Computed values

DFT-HSE06 run on hexacarbonylchromium(0) (CrC6O6) in No. 62 finished: unit-cell volume (52 atoms) = 989.6 Å³, volume per atom = 19.03 Å³
DFT (LDA) run on lithium superoxide (LiO2) in No. 166 finished: cell volume (hexagonal axes) = 74.70 Å³, number of atoms in the cell = 9, volume per atom = 8.300 Å³
r²SCAN+rVV10 run on In4Al3As2Sb5 in R3m finished: unit cell volume (hexagonal axes, 42 atoms) = 1275 Å³
DFT-r2SCAN run on ZnCr2O4 in Fd-3m finished: unit cell volume = 576.2 Å³, number of formula units Z = 8